[vdW-DF] monoclinic AgCuAl2 in Cm, No. 8: conventional cell volume (8 atoms) = 130.6 Å³
[rMS-RPBEl] tetragonal CuAl2Se4 in I-42m, No. 121: cell volume V = 338.3 Å³, number of formula units Z = 2
[r2SCAN] B1 CsBr: conventional cell volume (Z = 4) = 392.2 Å³
[r²SCAN+rVV10] rhombohedral C12H25Cl3CuN4 in R3, No. 146: conventional cell volume (hexagonal axes) = 1143 Å³, number of atoms in the cell = 135
[r2SCAN] hexagonal Nb2In2Pb13S3 in P-6m2, No. 187: unit-cell volume = 543.0 Å³, number of formula units Z = 1, volume per atom = 27.15 Å³
[r2SCAN] orthorhombic V5Ni in Cmmm, No. 65: conventional cell volume (12 atoms) = 152.8 Å³, volume per atom = 12.73 Å³
[r²SCAN-L] monoclinic BaCa2Ag3O6 in C2/m, No. 12: volume of the conventional unit cell = 352.7 Å³, number of formula units Z = 2, volume per atom = 14.69 Å³
[AM05] tetragonal PdInSb in P4/nmm, No. 129: cell volume V = 133.6 Å³, number of formula units Z = 2
[PBE+D3(BJ)] CuAu-ordered GaP0.5As0.5: cell volume V (4 atoms) = 85.84 Å³
[HSE06] delafossite AgInO2 in R-3m, No. 166: unit-cell volume (hexagonal axes, Z = 3) = 177.7 Å³
[SevenNet-0 (machine-learned potential)] hexagonal Sb in P6_3/mmc, No. 194: volume of the unit cell = 55.11 Å³, number of atoms in the cell = 2, volume per atom = 27.55 Å³
[r2SCAN] rhombohedral LuThS2 in R-3m, No. 166: unit cell volume (hexagonal axes, 12 atoms) = 257.2 Å³, volume per atom = 21.43 Å³
[PET-OMat-S (machine-learned potential)] monoclinic Cd2HgSe2Te in Cm, No. 8: unit cell volume = 387.0 Å³, number of atoms in the cell = 12, volume per atom = 32.25 Å³
[r2SCAN] orthorhombic Mg5Ag6Al in Immm, No. 71: unit cell volume = 422.9 Å³, number of atoms in the cell = 24, volume per atom = 17.62 Å³
[SevenNet-l3i5 (machine-learned potential)] monoclinic Sn2Ge3Se2TeS2 in Cm, No. 8: volume of the conventional unit cell = 530.7 Å³, number of atoms in the cell = 20
[PBEsol] cubic Nb6IrPt in Pm-3, No. 200: unit cell volume = 134.3 Å³, number of formula units Z = 1